* monoclinic RaS2 (C2/c): PBEsol mean electronic relative permittivity 5.237, long-wavelength refractive index (mean over directions) 2.288
* rhombohedral FrBiCl6 (R-3): PBEsol (remark: doubtful) mean electronic relative permittivity 3.998, long-wavelength refractive index (mean over directions) 2.000
* Rb3TaS2Se2 (Fmm2): r2SCAN+D3(BJ) mean electronic relative permittivity 3.517, long-wavelength refractive index (mean over directions) 1.875
* tetragonal CuInSnS4 (I-4): r2SCAN (remark: doubtful) mean electronic relative permittivity 7.107, mean lattice thermal conductivity at 300 K 6.747 W/(m K), lattice thermal conductivity across the c axis at 300 K 5.775 W/(m K), lattice thermal conductivity along the c axis at 300 K 8.691 W/(m K), mean lattice thermal conductivity at 300 K with a single isotope of each element 6.845 W/(m K), long-wavelength refractive index (mean over directions) 2.666
* orthorhombic K3F2Br (Immm): PBEsol mean electronic relative permittivity 2.263, long-wavelength refractive index (mean over directions) 1.504
* YIn3O6 (R3): HLE16 mean electronic relative permittivity 3.820, long-wavelength refractive index (mean over directions) 1.954, birefringence (extraordinary less ordinary index) -0.053
* monoclinic KRbLaYTe3S (Pm): PBEsol mean electronic relative permittivity 6.216, long-wavelength refractive index (mean over directions) 2.493
* ilmenite-type ZnSnO3 (R-3): r2SCAN+D3(BJ)-ATM mean electronic relative permittivity 4.242, long-wavelength refractive index (mean over directions) 2.060, birefringence (extraordinary less ordinary index) -0.071
* cubic LaPdAs (F-43m): PBEsol (remark: doubtful) mean electronic relative permittivity 17.31, long-wavelength refractive index (mean over directions) 4.161